{"compound": "europium tantalum oxide EuTa6O16", "space_group": "#38", "system": "Eu-151 Mossbauer data", "method": "DFT-r2SCAN", "Eu Mössbauer shift δ (w.r.t. EuF3) [mm/s]": -12.0, "europium nuclear quadrupole coupling e²Qq [mm/s]": 20.10, "Eu-site V_zz [×10²¹ V/m²]": 16.0, "electric field gradient asymmetry η at the europium nucleus": 0.27}
{"compound": "Ce-Eu-Au compound CeEuAu2", "space_group": "#11", "system": "Eu-151 Mossbauer data", "method": "DFT-r2SCAN", "Eu Mössbauer shift δ (w.r.t. EuF3) [mm/s]": -6.4, "europium nuclear quadrupole coupling e²Qq [mm/s]": 9.73, "Eu-site V_zz [×10²¹ V/m²]": 7.74, "electric field gradient asymmetry η at the europium nucleus": 0.82}
{"compound": "cesium europium mercury telluride CsEuHgTe3", "space_group": "#63", "system": "Eu-151 Mossbauer data", "method": "r²SCAN+rVV10", "Eu Mössbauer shift δ (w.r.t. EuF3) [mm/s]": -6.2, "europium nuclear quadrupole coupling e²Qq [mm/s]": 3.22, "Eu-site V_zz [×10²¹ V/m²]": 2.56, "electric field gradient asymmetry η at the europium nucleus": 0.83}
{"compound": "EuNi2", "space_group": "Fd-3m", "system": "151Eu Mössbauer spectrum", "method": "DFT-r2SCAN", "Eu Mössbauer shift δ (w.r.t. EuF3) [mm/s]": -2.5, "europium nuclear quadrupole coupling e²Qq [mm/s]": 0.00}